Simulation summary

## zinc-blende InP (F-43m), Mg on In's site next to Se on P's site
HSE06 hybrid DFT results
remark: shallow levels aren't counted
only stable charge state: 0 e

## alpha-SnO (P4/nmm), vacancy of O next to a vacancy of Sn
HSE06 hybrid DFT results
remark: shallow levels aren't counted
only stable charge state: 0 e